DFT results

Calculations on an isolated sheet of HfSnSe4 (space group P2/m) (1 layer) with PBE+D3(BJ) yield a cleaving energy of 0.4 J/m2.
Calculations on EuTa4C2N3 (space group P6_3mc) with r2SCAN yield a mass per unit volume of 13.45 g/cm^3, an energy relative to competing phases of 62 meV per atom, an atomization energy per atom of 7.40 eV/atom and a total density of states (TDOS) at EF of 0.25 per eV per atom.
Calculations on MgCN2 (space group R-3m) (+2.4% biaxial strain in the (0001) plane, other dimensions held) with HSE06@PBE yield a computed energy gap of 5.2 eV.
With PBEsol, we obtain for BeCu (space group R-3m) a computed energy gap of 0.0 eV.